[DFT-r2SCAN] Sr2BN2Cl (Pnma, orthorhombic), neutral chlorine vacancy (VCl), Cl-rich regime: unrelaxed defect formation energy = 4.91 eV, change in total magnetization = 1 μ_B